First-principles data

MgZrO₃ (Pnma, no. 62) / r2SCAN meta-GGA / calculated band gap: 4.56 eV
Zn₂SnSiAs₄ (001) (I-4, no. 82), top layer half a plane of As, then ZnSn, from the bulk band edges / HSE06 hybrid DFT / surface electron affinity: 3.94 eV
Ca3Ga3TaSi2O14 (P321), holes / r2SCAN + spin-orbit coupling (remark: The holes are so heavy that they may hop rather than move in bands, which the calculation assumes) / Seebeck coefficient at 300 K (doping 1e+18 per cm³): 816 μV/K / Seebeck coefficient at 300 K (doping 1e+19 per cm³): 618 μV/K / Seebeck coefficient at 300 K (doping 1e+20 per cm³): 420 μV/K / Seebeck coefficient at 300 K (doping 1e+21 per cm³): 222 μV/K
B₂PAs (110) (I-42d, no. 122), 6.6 Å slab / r2SCAN meta-GGA / surface energy: 1.81 J/m2
ZnSiO₂(OH)₂ (Pc, no. 7) / r2SCAN+D4 / energy of formation: -1.90 eV/atom
V₁₂IrGa₃ (Pmmm, no. 47) / r2SCAN meta-GGA / states at the Fermi level: 1.06 per eV per atom
BaHg₅ (11-20) (P6/mmm, no. 191) / r2SCAN meta-GGA / work function: 3.41 eV
GaSeTe (P1) / DFT (PBEsol) (remark: without LO-TO splitting) / top optical phonon: 240 cm-1
ScHf₂Rh₅ (Pbam, no. 55) / r2SCAN meta-GGA / quadrupole coupling size (Hf): 198 MHz / highest NQR line (Hf): 40.8 MHz
ordered Mg₀.₅Zn₀.₅Se (R3m, no. 160), F-for-Se substitution (FSe), Wyckoff position 3a at (0, 0, 0.62), chemical potentials most favourable to the defect / r2SCAN+rVV10 with HSE06 band edges (remark: further charges may be stable) / formation energy with Fermi level in mid gap: 0.97 eV
Li₄Sr₃Sb₄ (Immm, no. 71), p-type conduction / r2SCAN + spin-orbit coupling (remark: The undoped crystal's own electrons and holes change the coefficient by 10 μV/K or more up to 10²⁰ per cm³ at 300 K, up to 10²¹ at 600 K and up to 10²¹ at 900 K, and the second set's often at heavier doping and lower temperature too. Those values, of which some even have their sign reversed, hang on the overlap, and on giving electrons and holes the same relaxation time. r2SCAN can close a real gap. HSE06 gives these bands no gap) / Seebeck coefficient at 300 K (doping 1e+18 per cm³): -3 μV/K / Seebeck coefficient at 300 K (doping 1e+19 per cm³): -3 μV/K / Seebeck coefficient at 300 K (doping 1e+20 per cm³): 0 μV/K / Seebeck coefficient at 300 K (doping 1e+21 per cm³): 23 μV/K
bixbyite In2O3 (Ia-3), Cl on O's site / r2SCAN with HSE06 band edges (remark: further charges may be stable) / transition level below conduction band (+1/0): 0.03 eV